DFT results

orthorhombic Al$_5$Ag$_7$Ca (Imm2) by r²SCAN+rVV10 -> unit cell volume (26 atoms) 452.4 Å³